rhombohedral Bi in R-3m, -0.8% biaxial strain in the (11-20) plane | LDA | wavenumber of the lowest-lying optical phonon at the Brillouin zone centre (negative if imaginary) 60.73 cm-1
Li2Cu in I4/mmm, No. 139 | HSE06 | wavenumber of the lowest-lying optical phonon at the Brillouin zone centre (negative if imaginary) 211.2 cm-1
YLiO2 in R-3m, No. 166 | MACE-MPA-0 (machine-learned potential) | wavenumber of the lowest-lying optical phonon at the Brillouin zone centre (negative if imaginary) 144.9 cm-1
Ga7AlN2Sb6 in R3m, No. 160 | PET-MAD-S 1.6 (machine-learned potential) | wavenumber of the lowest-lying optical phonon at the Brillouin zone centre (negative if imaginary) -126.0 cm-1
InCuSe2 in R-3m, No. 166 | optPBE-vdW | wavenumber of the lowest-lying optical phonon at the Brillouin zone centre (negative if imaginary) 51.24 cm-1
KNaLi2Te2 in P4mm, No. 99 | PBEsol | wavenumber of the lowest-lying optical phonon at the Brillouin zone centre (negative if imaginary) 67.85 cm-1 | direction-averaged optical dielectric constant 4.987 | static refractive index n(0) averaged over directions 2.233 | optical anisotropy Δn (ne − no) -0.061
Cd4SSe3 in Pmn21, No. 31, P = 6 GPa | HSE06 | wavenumber of the lowest-lying optical phonon at the Brillouin zone centre (negative if imaginary) 24.07 cm-1
TaNi2Si2 in I4/mmm, No. 139 | HSE06 | wavenumber of the lowest-lying optical phonon at the Brillouin zone centre (negative if imaginary) 135.8 cm-1
Ba4SiGeO8 in Pmn21, No. 31 | PBEsol | wavenumber of the lowest-lying optical phonon at the Brillouin zone centre (negative if imaginary) 23.50 cm-1
Ga3Al2BAs6 in P3m1, +1.6% biaxial strain in the (0001) plane, other dimensions held | PBEsol | wavenumber of the lowest-lying optical phonon at the Brillouin zone centre (negative if imaginary) 40.92 cm-1
Mg4Pd3In in P4/mmm, No. 123 | PET-OMAD-S (machine-learned potential) (remark: doubtful: it relaxed to a cell whose proportions differ from the given one's by over 8%) | wavenumber of the lowest-lying optical phonon at the Brillouin zone centre (negative if imaginary) 75.80 cm-1
BaSrCuAs2 in Cmc21, No. 36, [001]–[010] shear strain: +4.5% | PET-MAD-S 1.6 (machine-learned potential) (remark: doubtful: it relaxed to a cell whose proportions differ from the given one's by over 8%) | wavenumber of the lowest-lying optical phonon at the Brillouin zone centre (negative if imaginary) 52.79 cm-1
CsAlSe3 in Cc, +0.8% biaxial strain in the (001) plane | PBEsol | wavenumber of the lowest-lying optical phonon at the Brillouin zone centre (negative if imaginary) 20.53 cm-1
L12 TaAl3 | r2SCAN | wavenumber of the lowest-lying optical phonon at the Brillouin zone centre (negative if imaginary) 205.9 cm-1
MnPt5Fe2 in I4/mmm | r2SCAN (remark: not the ground state) | wavenumber of the lowest-lying optical phonon at the Brillouin zone centre (negative if imaginary) 64.75 cm-1
Ag2In in Cmcm, No. 63, biaxially strained by -0.75% in the (001) plane | PBEsol (remark: doubtful: the k-mesh, or the interpolation on it, may be too coarse) | wavenumber of the lowest-lying optical phonon at the Brillouin zone centre (negative if imaginary) 63.88 cm-1